Simulation summary

SnCs4Ge3Cl12 (space group Im-3m, #229) by r2SCAN+rVV10 -> valence-band separation Ev1 − Ev2 2.23 eV
ZrBeO3 (space group R-3c, #167) by r²SCAN -> V/N 10.6 Å3/atom
SnAlPd4 (space group Pnma, #62) by r²SCAN -> mean Bader atomic volume of palladium 18.2 Å³, mean Bader atomic volume of aluminum 5.9 Å³, mean Bader atomic volume of tin 16.3 Å³
CeTl2NaI6 (space group R3, #146) by HSE06 -> theoretical VBM–CBM gap 3.88 eV
W3Ta2Hf (space group Cmm2, #35) by PBEsol -> lowest optical phonon frequency at Γ (imaginary shown as negative) 45.95 cm-1
Zr2As2TeSe (space group Imm2, #44), (010) facet, top layer As, then Zr2TeSe by r²SCAN -> surface relaxation Δz of the outer As atoms (relative to the slab center, outward positive) -0.09 Å
nickel tungstate (NiWO4) (space group P2/c, #13), +1.5% biaxial strain in the (010) plane by r²SCAN (remark: not the ground state) -> theoretical VBM–CBM gap 1.69 eV; vs experimental value: unstrained NiWO4 (wolframite, P2/c): band gap 2.97 eV
ZrGeSb (space group P4/nmm, #129) by r²SCAN -> V/N 21.2 Å3/atom
AlGa3Cu4Se8 (space group P1, #1) by r²SCAN -> incompressibility 70 GPa
Ba2KAsO (space group P4/mmm, #123) by r2SCAN+rVV10 -> V/N 28.3 Å3/atom
PdS2O7 (space group P21/c) by r²SCAN -> me* (DOS) 25 m_0, effective density of states in the conduction band at 300 K 3.2e+21 per cm³, CB1–CB2 separation 0.00 eV, hole effective mass 6.6 m_0, valence-band density-of-states effective mass 5.9 m_0, effective valence band density of states (300 K) 3.6e+20 per cm³
BiZn2VO6 (space group P-1), Cr on Zn's site, site 2i at 0.28 0.39 0.67 by r2SCAN with HSE06 band edges -> charge-state transition level (+/0) referenced to the VBM 2.74 eV, charge-state transition level (+/0) under the CBM 1.31 eV, charge-state transition level (0/-) referenced to the VBM 3.39 eV, charge-state transition level (0/-) under the CBM 0.65 eV
MgCuSn (space group P63mc) by r²SCAN -> avg. Im ε_inter for λ from 800 to 2500 nm 15
aluminum vanadate (AlVO4) (space group Cmcm, #63) by r²SCAN -> V/N 10.8 Å3/atom
GeTa3(PO4)6 (space group R3) by r2SCAN shifted to the HSE06 gap -> refractive index perpendicular to the c axis at 589 nm 1.71, refractive index nc at 589 nm 1.42
IrRuSc2 (space group Fm-3m, #225) by r²SCAN -> incompressibility 168 GPa